Simulation summary

In5 Sb3 Sn1 Te1 (space group P1, no. 1); r2SCAN+SOC (remark: The undoped crystal's own electrons and holes change the coefficient by 10 μV/K or more up to 10¹⁹ per cm³ at 300 K, up to 10¹⁹ at 600 K and up to 10²⁰ at 900 K, and the second set's often at heavier doping and lower temperature too. Those values, of which some even have their sign reversed, hang on the gap, and on giving electrons and holes the same relaxation time. r2SCAN usually makes a gap too narrow. HSE06 gives these bands a gap of 0.12 eV); undoped Seebeck coefficient along the best-conducting direction at 300 K -70 μV/K; undoped Seebeck coefficient along the best-conducting direction at 600 K -58 μV/K; undoped Seebeck coefficient along the best-conducting direction at 900 K -67 μV/K; zero-doping Seebeck coefficient at 300 K in the second most conductive principal direction -75 μV/K; zero-doping Seebeck coefficient at 600 K in the second most conductive principal direction -63 μV/K; zero-doping Seebeck coefficient at 900 K in the second most conductive principal direction -73 μV/K
rhombohedral Sb2Te3 (space group R-3m); r2SCAN+SOC (remark: The undoped crystal's own electrons and holes change the coefficient by 10 μV/K or more up to 10¹⁸ per cm³ at 300 K, up to 10¹⁹ at 600 K and up to 10²⁰ at 900 K, and the second set's often at heavier doping and lower temperature too. Those values hang on the gap, and on giving electrons and holes the same relaxation time. r2SCAN usually makes a gap too narrow. HSE06 gives these bands a gap of 0.04 eV); intrinsic Seebeck coefficient along the a axis at 600 K 21 μV/K; intrinsic Seebeck coefficient along the a axis at 900 K 13 μV/K; undoped c-axis Seebeck coefficient at 300 K 260 μV/K; undoped c-axis Seebeck coefficient at 600 K 256 μV/K; undoped c-axis Seebeck coefficient at 900 K 183 μV/K
Ag1 S3 Sc1 Sr1 (space group P21/m, no. 11); HSE06+SOC; intrinsic Seebeck coefficient at 900 K -281 μV/K
NbNiAs (space group Pnma); HSE06+SOC; undoped c-axis Seebeck coefficient at 300 K 25 μV/K; undoped c-axis Seebeck coefficient at 600 K 30 μV/K; undoped c-axis Seebeck coefficient at 900 K 25 μV/K
AgZn2GaO4 (space group I-42m); r2SCAN+SOC (remark: The undoped crystal's own electrons and holes change the coefficient by 10 μV/K or more up to 10¹⁹ per cm³ at 600 K and up to 10²⁰ at 900 K, and the second set's often at heavier doping and lower temperature too. Those values, of which some even have their sign reversed, hang on the gap, and on giving electrons and holes the same relaxation time. r2SCAN usually makes a gap too narrow. HSE06 gives these bands a gap of 1.60 eV); intrinsic Seebeck coefficient along the a axis at 300 K -575 μV/K; intrinsic Seebeck coefficient along the a axis at 600 K -277 μV/K; intrinsic Seebeck coefficient along the a axis at 900 K -191 μV/K; undoped c-axis Seebeck coefficient at 300 K -665 μV/K; undoped c-axis Seebeck coefficient at 600 K -323 μV/K; undoped c-axis Seebeck coefficient at 900 K -224 μV/K
CsCl-type ZrZn; HSE06+SOC; intrinsic Seebeck coefficient at 300 K 35 μV/K; intrinsic Seebeck coefficient at 600 K 34 μV/K; intrinsic Seebeck coefficient at 900 K 21 μV/K
Ag2 Cd1 Se2 Sn1 Te2 (space group Fmm2, no. 42); HSE06+SOC; undoped c-axis Seebeck coefficient at 300 K -458 μV/K; undoped c-axis Seebeck coefficient at 600 K -264 μV/K; undoped c-axis Seebeck coefficient at 900 K -206 μV/K
Sr3BiN (space group Pm-3m); r2SCAN+SOC (remark: The undoped crystal's own electrons and holes change the coefficient by 10 μV/K or more up to 10¹⁸ per cm³ at 600 K and up to 10¹⁹ at 900 K, and the second set's often at heavier doping and lower temperature too. Those values hang on the gap, and on giving electrons and holes the same relaxation time. r2SCAN usually makes a gap too narrow. HSE06 gives these bands a gap of 0.58 eV); intrinsic Seebeck coefficient at 300 K 126 μV/K; intrinsic Seebeck coefficient at 600 K 41 μV/K; intrinsic Seebeck coefficient at 900 K 0 μV/K
Bi1 In1 Te3 (space group P21/m, no. 11); r2SCAN+SOC (remark: The undoped crystal's own electrons and holes change the coefficient by 10 μV/K or more up to 10¹⁹ per cm³ at 300 K, up to 10²⁰ at 600 K and up to 10²⁰ at 900 K, and the second set's often at heavier doping and lower temperature too. Those values, of which some even have their sign reversed, hang on the gap, and on giving electrons and holes the same relaxation time. r2SCAN usually makes a gap too narrow. HSE06 gives these bands a gap of 0.24 eV); Seebeck coefficient S of the undoped material at 300 K along the principal axis of lowest conductivity -158 μV/K; Seebeck coefficient S of the undoped material at 600 K along the principal axis of lowest conductivity -117 μV/K; Seebeck coefficient S of the undoped material at 900 K along the principal axis of lowest conductivity -93 μV/K
Ag2 Hg1 Se2 Sn1 Te2 (space group C2, no. 5); r2SCAN+SOC (remark: The undoped crystal's own electrons and holes change the coefficient by 10 μV/K or more up to 10¹⁹ per cm³ at 300 K, up to 10¹⁹ at 600 K and up to 10²⁰ at 900 K, and the second set's often at heavier doping and lower temperature too. Those values, of which some even have their sign reversed, hang on the gap, and on giving electrons and holes the same relaxation time. r2SCAN usually makes a gap too narrow. HSE06 gives these bands a gap of 0.32 eV); Seebeck coefficient S of the undoped material at 300 K along the principal axis of lowest conductivity -114 μV/K; Seebeck coefficient S of the undoped material at 600 K along the principal axis of lowest conductivity -107 μV/K; Seebeck coefficient S of the undoped material at 900 K along the principal axis of lowest conductivity -122 μV/K
SmMgGa (space group P-62m); hybrid DFT (HSE06); intrinsic Seebeck coefficient along the a axis at 300 K -4 μV/K; intrinsic Seebeck coefficient along the a axis at 600 K -12 μV/K; intrinsic Seebeck coefficient along the a axis at 900 K -28 μV/K; undoped c-axis Seebeck coefficient at 300 K -26 μV/K; undoped c-axis Seebeck coefficient at 600 K -38 μV/K; undoped c-axis Seebeck coefficient at 900 K -32 μV/K
bulk Janus 2H-MoSeS; HSE06+SOC; intrinsic Seebeck coefficient along the a axis at 900 K -76 μV/K
B2 Nb3 Ru5 (space group P4/mbm, no. 127); r2SCAN+SOC (remark: The undoped crystal's own electrons and holes change the coefficient by 10 μV/K or more up to 10²¹ per cm³ at 300 K, up to 10²¹ at 600 K and up to 10²¹ at 900 K, and the second set's often at heavier doping and lower temperature too. Those values hang on the overlap, and on giving electrons and holes the same relaxation time. r2SCAN can close a real gap); intrinsic Seebeck coefficient at 300 K 7 μV/K; intrinsic Seebeck coefficient at 600 K 8 μV/K; intrinsic Seebeck coefficient at 900 K 5 μV/K
CuHg2InS4 (space group Pmn21); r2SCAN+SOC (remark: The undoped crystal's own electrons and holes change the coefficient by 10 μV/K or more up to 10¹⁹ per cm³ at 300 K, up to 10²⁰ at 600 K and up to 10²⁰ at 900 K, and the second set's often at heavier doping and lower temperature too. Those values, of which some even have their sign reversed, hang on the gap, and on giving electrons and holes the same relaxation time. r2SCAN usually makes a gap too narrow. HSE06 gives these bands a gap of 0.73 eV); intrinsic Seebeck coefficient along the a axis at 300 K -78 μV/K; intrinsic Seebeck coefficient along the a axis at 600 K -78 μV/K; intrinsic Seebeck coefficient along the a axis at 900 K -80 μV/K; intrinsic b-axis thermopower at 300 K -76 μV/K; intrinsic b-axis thermopower at 600 K -76 μV/K; intrinsic b-axis thermopower at 900 K -78 μV/K
Mg1 Pt2 Sb2 Zr1 (space group I-42d, no. 122); HSE06+SOC; intrinsic Seebeck coefficient along the a axis at 300 K -140 μV/K; intrinsic Seebeck coefficient along the a axis at 600 K 27 μV/K; intrinsic Seebeck coefficient along the a axis at 900 K 80 μV/K; undoped c-axis Seebeck coefficient at 300 K 69 μV/K; undoped c-axis Seebeck coefficient at 600 K 62 μV/K; undoped c-axis Seebeck coefficient at 900 K 122 μV/K
Nd1 O1 Sb1 Zn1 (space group P4/nmm, no. 129); r2SCAN+SOC (remark: The undoped crystal's own electrons and holes change the coefficient by 10 μV/K or more up to 10¹⁸ per cm³ at 300 K, up to 10¹⁹ at 600 K and up to 10²⁰ at 900 K, and the second set's often at heavier doping and lower temperature too. Those values, of which some even have their sign reversed, hang on the gap, and on giving electrons and holes the same relaxation time. r2SCAN usually makes a gap too narrow. In the DFT code and without spin-orbit coupling, HSE06 gives these bands a gap of 0.83 eV); intrinsic Seebeck coefficient at 300 K -143 μV/K; intrinsic Seebeck coefficient at 600 K -89 μV/K; intrinsic Seebeck coefficient at 900 K -49 μV/K